First-principles data

We ran r²SCAN on Zn4InGaO7 (space group P63/mmc) and found that its Ga quadrupolar coupling magnitude is 18.0 MHz and its position of the highest-frequency peak in the gallium NQR spectrum is 8.99 MHz.
We ran r²SCAN on TaNiPt4 (space group Cmmm) and found that its Ni quadrupolar coupling magnitude is 17.0 MHz and its position of the highest-frequency peak in the nickel NQR spectrum is 8.57 MHz.
We ran r2SCAN+rVV10 on MgGaBr3 (space group Pnma) and found that its Ga quadrupolar coupling magnitude is 10.7 MHz and its position of the highest-frequency peak in the gallium NQR spectrum is 5.91 MHz.
When ScGa3 (space group P63/mmc) is calculated with r²SCAN, the Ga quadrupolar coupling magnitude is 2.59 MHz and the position of the highest-frequency peak in the gallium NQR spectrum is 1.34 MHz.
When ZrAlSb2 (space group Amm2) is calculated with r²SCAN, the Al quadrupolar coupling magnitude is 7.91 MHz and the position of the highest-frequency peak in the aluminum NQR spectrum is 2.10 MHz.
We ran r²SCAN on BaPd4Au8 (space group I4/mmm) and found that its Pd quadrupolar coupling magnitude is 87.1 MHz and its position of the highest-frequency peak in the palladium NQR spectrum is 24.2 MHz.
We ran r²SCAN on Sc2Cu6Al (space group P-3m1) and found that its Cu quadrupolar coupling magnitude is 8.74 MHz, its position of the highest-frequency peak in the copper NQR spectrum is 4.79 MHz, its electric field gradient (EFG) V_zz at aluminum nuclei is -0.11 ×10²¹ V/m², its aluminum electric field gradient (EFG) asymmetry parameter is 0.19, its Al quadrupolar coupling magnitude is 0.394 MHz and its position of the highest-frequency peak in the aluminum NQR spectrum is 0.117 MHz.
When MoNiIr2 (space group I4/mmm) is calculated with r²SCAN, the Ni quadrupolar coupling magnitude is 2.34 MHz and the position of the highest-frequency peak in the nickel NQR spectrum is 1.17 MHz.
When TlYGeSe3 (space group P21/m) is calculated with r2SCAN+rVV10, the Ge quadrupolar coupling magnitude is 31.4 MHz and the position of the highest-frequency peak in the germanium NQR spectrum is 5.20 MHz.
When TaNbVW (space group Pmmm) is calculated with r²SCAN, the Nb quadrupolar coupling magnitude is 50.4 MHz, the position of the highest-frequency peak in the niobium NQR spectrum is 8.25 MHz, the electric field gradient (EFG) V_zz at vanadium nuclei is -0.89 ×10²¹ V/m², the vanadium electric field gradient (EFG) asymmetry parameter is 0.51, the V quadrupolar coupling magnitude is 1.13 MHz and the position of the highest-frequency peak in the vanadium NQR spectrum is 0.235 MHz.
When MnBrCl (space group C2/m) is calculated with r2SCAN+U+rVV10, the Br quadrupolar coupling magnitude is 14.2 MHz, the position of the highest-frequency peak in the bromine NQR spectrum is 7.50 MHz, the electric field gradient (EFG) V_zz at chlorine nuclei is -2.74 ×10²¹ V/m², the chlorine electric field gradient (EFG) asymmetry parameter is 0.27, the Cl quadrupolar coupling magnitude is 5.42 MHz and the position of the highest-frequency peak in the chlorine NQR spectrum is 2.74 MHz.
When Sc6NiRu2 (space group Fmmm) is calculated with r²SCAN, the Ru quadrupolar coupling magnitude is 40.4 MHz and the position of the highest-frequency peak in the ruthenium NQR spectrum is 12.1 MHz.
We ran r²SCAN on Ca2Ag3GaGe4 (space group P-4m2) and found that its Ga quadrupolar coupling magnitude is 13.1 MHz and its position of the highest-frequency peak in the gallium NQR spectrum is 6.56 MHz.
We ran r²SCAN on Zr2O (space group P42/mnm) and found that its O quadrupolar coupling magnitude is 1.31 MHz and its position of the highest-frequency peak in the oxygen NQR spectrum is 0.384 MHz.
When Ba2In3Ge2 (space group C2/m) is calculated with r²SCAN, the Ge quadrupolar coupling magnitude is 28.1 MHz and the position of the highest-frequency peak in the germanium NQR spectrum is 4.55 MHz.
When Sr5Ge2Bi2 (space group Cmce) is calculated with r2SCAN+rVV10, the Bi quadrupolar coupling magnitude is 94.8 MHz and the position of the highest-frequency peak in the bismuth NQR spectrum is 15.4 MHz.
We ran r²SCAN on Y4MgRu2Cu (space group R-3m) and found that its Ru quadrupolar coupling magnitude is 7.09 MHz, its position of the highest-frequency peak in the ruthenium NQR spectrum is 2.13 MHz, its electric field gradient (EFG) V_zz at copper nuclei is 0.81 ×10²¹ V/m², its copper electric field gradient (EFG) asymmetry parameter is 0.00, its Cu quadrupolar coupling magnitude is 4.31 MHz and its position of the highest-frequency peak in the copper NQR spectrum is 2.15 MHz.
We ran r²SCAN on Rb2BaZn3F12 (space group R-3m) and found that its Ba quadrupolar coupling magnitude is 39.1 MHz, its position of the highest-frequency peak in the barium NQR spectrum is 19.6 MHz, its electric field gradient (EFG) V_zz at zinc nuclei is 2.88 ×10²¹ V/m², its zinc electric field gradient (EFG) asymmetry parameter is 0.54, its Zn quadrupolar coupling magnitude is 8.49 MHz and its position of the highest-frequency peak in the zinc NQR spectrum is 2.42 MHz.
We ran r²SCAN on La2NiGe3 (space group P6/mmm) and found that its Ge quadrupolar coupling magnitude is 42.0 MHz and its position of the highest-frequency peak in the germanium NQR spectrum is 6.88 MHz.
We ran r²SCAN on SrGe (space group Pnma) and found that its Ge quadrupolar coupling magnitude is 58.7 MHz and its position of the highest-frequency peak in the germanium NQR spectrum is 9.46 MHz.
When ordered InSb0.5As0.5 (space group P-4m2) is calculated with r2SCAN+rVV10, the Sb quadrupolar coupling magnitude is 51.1 MHz, the position of the highest-frequency peak in the antimony NQR spectrum is 15.3 MHz, the electric field gradient (EFG) V_zz at arsenic nuclei is -2.72 ×10²¹ V/m², the arsenic electric field gradient (EFG) asymmetry parameter is 0.00, the As quadrupolar coupling magnitude is 20.4 MHz and the position of the highest-frequency peak in the arsenic NQR spectrum is 10.2 MHz.
We ran r²SCAN on CuAu4Al (space group Cmmm) and found that its Al quadrupolar coupling magnitude is 1.15 MHz and its position of the highest-frequency peak in the aluminum NQR spectrum is 0.340 MHz.
We ran r²SCAN on TiVSe3 (space group R-3) and found that its V quadrupolar coupling magnitude is 0.608 MHz, its position of the highest-frequency peak in the vanadium NQR spectrum is 0.130 MHz, its electric field gradient (EFG) V_zz at selenium nuclei is -5.86 ×10²¹ V/m² and its selenium electric field gradient (EFG) asymmetry parameter is 0.33.
When Tl4SrCl6 (space group R-3c) is calculated with r2SCAN+rVV10, the Cl quadrupolar coupling magnitude is 2.82 MHz and the position of the highest-frequency peak in the chlorine NQR spectrum is 1.49 MHz.